tetragonal lanthanum gold telluride (La5AuTe4) (space group No. 87), (310) slab; the study of adsorption in HSE06 (starting from r²SCAN+rVV10's structures); ΔE_O* (HSE06) -1.55 eV; ΔE_S* (HSE06) -2.18 eV; ΔΔE_ads(O − S) from HSE06 hybrid DFT 0.63 eV